When Mg2H(BH4)3 [R32, No. 155] (start: r²SCAN) is calculated with G0W0 from r2SCAN, the smallest direct energy gap from single-shot GW with r²SCAN orbitals and eigenvalues is 10.06 eV and the r2SCAN-based G0W0 direct–fundamental gap difference is 0.57 eV.

When SrAgTeF [P4/nmm, No. 129] (start: r²SCAN) is calculated with G0W0 from r2SCAN, the smallest direct energy gap from single-shot GW with r²SCAN orbitals and eigenvalues is 2.58 eV and the r2SCAN-based G0W0 direct–fundamental gap difference is 0.00 eV.

We ran G0W0 from r2SCAN on K2Be2TeS4 [C2/m, No. 12] (start: r²SCAN) and found that its smallest direct energy gap from single-shot GW with r²SCAN orbitals and eigenvalues is 3.29 eV and its r2SCAN-based G0W0 direct–fundamental gap difference is 0.13 eV.

We ran G0W0 from r2SCAN on Na8(O2)(PO4)2 [P-1, No. 2] (start: r²SCAN) and found that its smallest direct energy gap from single-shot GW with r²SCAN orbitals and eigenvalues is 6.66 eV and its r2SCAN-based G0W0 direct–fundamental gap difference is 0.00 eV.

When Ba(ClO2)2 [C2/m, No. 12] is calculated with G0W0 from r2SCAN, the smallest direct energy gap from single-shot GW with r²SCAN orbitals and eigenvalues is 6.07 eV and the r2SCAN-based G0W0 direct–fundamental gap difference is 0.00 eV.

When zircon-type NbBO4 is calculated with G0W0 from r2SCAN, the smallest direct energy gap from single-shot GW with r²SCAN orbitals and eigenvalues is 4.35 eV and the r2SCAN-based G0W0 direct–fundamental gap difference is 0.00 eV.

We ran G0W0 from r2SCAN on AgGaP2S6 [P-31c, No. 163] and found that its smallest direct energy gap from single-shot GW with r²SCAN orbitals and eigenvalues is 2.29 eV and its r2SCAN-based G0W0 direct–fundamental gap difference is 0.17 eV.

We ran G0W0 from r2SCAN on Rb2LiYF6 [Fm-3m, No. 225] (start: r²SCAN) and found that its smallest direct energy gap from single-shot GW with r²SCAN orbitals and eigenvalues is 11.52 eV and its r2SCAN-based G0W0 direct–fundamental gap difference is 0.00 eV.

When Hg2WO4 [C2/c, No. 15] (start: r²SCAN) is calculated with G0W0 from r2SCAN, the smallest direct energy gap from single-shot GW with r²SCAN orbitals and eigenvalues is 3.87 eV and the r2SCAN-based G0W0 direct–fundamental gap difference is 0.58 eV.

When Si2H2BrCl [Pm, No. 6] (start: r²SCAN) is calculated with G0W0 from r2SCAN, the smallest direct energy gap from single-shot GW with r²SCAN orbitals and eigenvalues is 4.61 eV and the r2SCAN-based G0W0 direct–fundamental gap difference is 0.00 eV.

We ran G0W0 from r2SCAN on Ra2TiO4 [P2_1/c, No. 14] (start: r²SCAN) and found that its smallest direct energy gap from single-shot GW with r²SCAN orbitals and eigenvalues is 5.94 eV and its r2SCAN-based G0W0 direct–fundamental gap difference is 0.12 eV.